DFT results

## HfPtS$_4$ (space group P$\bar{3}$m1)
HSE06+D3 results
average volume per atom: 20.7 Å³/atom

## CoGaAlO$_4$ (space group P4$_1$22)
r2SCAN+U results
magnitude of the Ga quadrupole coupling constant: 7.95 MHz
highest Ga NQR frequency: 4.04 MHz
EFG V$_{zz}$ (Al): -0.56 ×10²¹ V/m²
EFG asymmetry (Al): 0.88
magnitude of the Al quadrupole coupling constant: 1.97 MHz
highest Al NQR frequency: 0.532 MHz

## Si7C (space group Pm), at 5 GPa
GGA-PBEsol results
calculated energy band gap: 0.00 eV

## Na2NiRh2S6 (space group C2/m)
r2SCAN meta-GGA results
b-axis hole effective mass: 1.8 m₀
hole effective mass at 2° from the a axis: 1.9 m₀
m$_h$* (2° from c*): 3.8 m₀

## Zn$_4$P$_6$ON$_{12}$ (space group I$\bar{4}$3m), Zn antisite on the N site (Zn$_{\mathrm{N}}$), μ$_i$ fixed by the host's decomposition phases
r2SCAN with HSE06 band edges results
remark: further charges may be stable
defect formation energy ΔH$_D$,q (q = +1, E$_F$ = E$_V$): 2.38 eV
defect formation energy ΔH$_D$,q (q = 0, E$_F$ = E$_V$): 5.22 eV
defect formation energy ΔH$_D$,q (q = -1, E$_F$ = E$_V$): 8.07 eV
defect formation energy ΔH$_D$,q (q = -2, E$_F$ = E$_V$): 12.74 eV
defect formation energy ΔH$_D$,q (q = -3, E$_F$ = E$_V$): 17.19 eV

## CuGaOS (space group P2$_1$/c)
HSE06 + SOC results
900 K intrinsic carrier concentration: 2.3e+16 per cm³

## TiV$_2$W (space group P4/mmm)
r2SCAN meta-GGA results
spectral reflectance R(λ) at 450 nm: 50 %
spectral reflectance R(λ) at 550 nm: 51 %
spectral reflectance R(λ) at 633 nm: 54 %
spectral reflectance R(λ) at 650 nm: 55 %

## TlCuFeBr5 (space group C2/c)
r2SCAN+U+rVV10 results
EFG V$_{zz}$ (Tl): 5.49 ×10²¹ V/m²
EFG asymmetry (Tl): 0.21
EFG V$_{zz}$ (Cu): -8.53 ×10²¹ V/m²
EFG asymmetry (Cu): 0.20
magnitude of the Cu quadrupole coupling constant: 45.4 MHz
highest Cu NQR frequency: 22.8 MHz